Computed values

PET-OMAD-S (machine-learned potential) run on Ta4As5P3 (P1) finished: mean linear thermal expansion coefficient at 300 K = 6.191 10⁻⁶/K, mean Grüneisen parameter at 300 K = 1.187, heat capacity at constant pressure at 300 K = 275.5 J/(mol K), entropy at 298.15 K = 339.6 J/(mol K)
DFT (LDA) run on rock-salt CsBr (Fm-3m) finished: mean linear thermal expansion coefficient at 300 K = 27.91 10⁻⁶/K, mean Grüneisen parameter at 300 K = 1.475, heat capacity at constant pressure at 300 K = 51.28 J/(mol K), entropy at 298.15 K = 112.12 J/(mol K); vs experiment: CsBr (CsCl type, Pm-3m): Grüneisen parameter = 2.05 (270 K, thermal expansion); CsBr (Pm-3m): heat capacity = 52.9 J/(mol K) (298 K), standard entropy = 113.05 J/(mol K) (298 K); CsBr (cubic, Pm-3m): linear thermal expansion coefficient = 48 10⁻⁶/K (single crystal)
PET-OMAD-S (machine-learned potential) run on chalcopyrite MgGeAs2 finished: mean linear thermal expansion coefficient at 300 K = 5.320 10⁻⁶/K, mean Grüneisen parameter at 300 K = 0.558, heat capacity at constant pressure at 300 K = 92.64 J/(mol K), entropy at 298.15 K = 133.96 J/(mol K)
DFT-r2SCAN run on Pt3AgMg4Sb4 (P-43m) finished: mean linear thermal expansion coefficient at 300 K = 12.52 10⁻⁶/K, mean Grüneisen parameter at 300 K = 1.822, heat capacity at constant pressure at 300 K = 293.0 J/(mol K), entropy at 298.15 K = 438.7 J/(mol K)